AFQMC on the volume (with the RPA's size correction) gives magnesium tungsten oxide (Mg<sub>2</sub>WO<sub>5</sub>) [Cmcm] a bulk modulus K calculated with AFQMC of 127.5 GPa, an AFQMC atomic volume of 11.91 Å³/atom and an AFQMC volume correction of -0.5 %.